crystal & symmetry & case & functional & result \\
\hline
La$_{2}$ZnO$_{4}$ & No. 138 & - & DFT-HSE06 & theoretical smallest direct band-gap energy E$_{g}$,dir 3.09 eV \\
LiTlHPO$_{3}$ & No. 5 & electrons & r2SCAN+SOC & thermopower at room temperature for a doping level of 1e+18 cm⁻³ -681 μV K⁻¹; thermopower at room temperature for a doping level of 1e+19 cm⁻³ -482 μV K⁻¹; thermopower at room temperature for a doping level of 1e+20 cm⁻³ -286 μV K⁻¹; thermopower at room temperature for a doping level of 1e+21 cm⁻³ -110 μV K⁻¹ \\